Pd8ZnSi2 in C2/m by r2SCAN => first-neighbor distance r(Pd–Si) 2.36 Å, first-neighbor distance r(Pd–Zn) 2.54 Å
Rb2MgHgI6 in P1 by r2SCAN+rVV10 => ΔE_hull 52 meV/atom, cohesive energy of the solid 2.41 eV/atom, crystal density 4.68 g/cm^3, formation energy with SOC -1.104 eV/atom
Ti2Sn3O10 in Cmm2 by r2SCAN => C44 99.8 GPa, C55 114 GPa, C66 44.0 GPa
Al5O3N3 in Pmm2 by r2SCAN => C44 54.5 GPa, C55 137 GPa, C66 27.3 GPa
Ag2FeSiS4 in Pc by r2SCAN and HSE06 => C11 112 GPa, C12 51.3 GPa, C13 51.0 GPa, C22 87.3 GPa, C23 53.0 GPa, C33 88.0 GPa
TiPt2S5Se in P3m1 by rVV10 (remark: without LO-TO splitting) => maximum zone-center phonon frequency (no LO-TO splitting) 324 cm⁻¹
TbPdIn in P-62m, gap: HSE06 by an index that was given by hand (remark: with an index that was given by hand) => mask ΔBF between two pitches 16.2 nm, thickness giving an optical density (OD) of 3 at a wavelength of 193 nm 68 nm, photomask dense-line image contrast 93.8 %, index of refraction of the film at 193 nm 0.80, extinction coefficient k of the film at 193 nm 1.69
scandium orthoniobate in Cmc21 by HSEsol => V/N 12.3 Å³/atom
Na2HfSi2O7 in P-1, O vacancy, site 2i at 0.32 0.78 0.04, in the growth that favours it most by r2SCAN with HSE06 band edges => defect formation energy at mid-gap 0.95 eV
SrCoRuO5 in C2/c by r2SCAN+U => Co quadrupolar coupling magnitude 132 MHz, Co NQR frequency ν_NQR (highest line) 27.0 MHz, principal component of the electric field gradient at the ruthenium site -2.80 ×10²¹ V/m², η_Q(Ru) 0.27, Ru quadrupolar coupling magnitude 31.2 MHz, Ru NQR frequency ν_NQR (highest line) 9.23 MHz
t-tellurium by r2SCAN with spin–orbit coupling => spin-orbit-induced spin splitting in the valence band 160 meV, conduction-band spin splitting 7 meV
TlAgMnBr6 in P312 by HSE06 => calculated band gap E_g 0.18 eV
Ag2CuAsSe4 in I-4, n-type conduction by HSE06 with spin–orbit coupling => (S²σ/τ)_max at room temperature subject to abs(S) ≥ 100 μV/K 1.1 ×10¹⁰ W/(m K² s), (S²σ/τ)_max at T = 600 K subject to abs(S) ≥ 100 μV/K 13 ×10¹⁰ W/(m K² s)
La2Mg4PtAg in Amm2, (010) surface, outermost layer La2Mg4PtAg, subsurface La2Mg4PtAg by r2SCAN => surface relaxation Δz of the outer Ag atoms (relative to the slab center, outward positive) 0.02 Å, surface relaxation Δz of the outer La atoms (relative to the slab center, outward positive) -0.13 Å, surface relaxation Δz of the outer Pt atoms (relative to the slab center, outward positive) -0.37 Å
NaAg2SbS4 in I-42m by r2SCAN+rVV10 => first-neighbor distance r(Sb–S) 2.36 Å, first-neighbor distance r(Ag–S) 2.53 Å, first-neighbor distance r(Na–S) 2.80 Å
cubic HoTl(110)/tetragonal barium titanate (100) by r2SCAN+rVV10 (remark: this method failed a lab check: work of separation) => interface separation energy 2.83 J/m²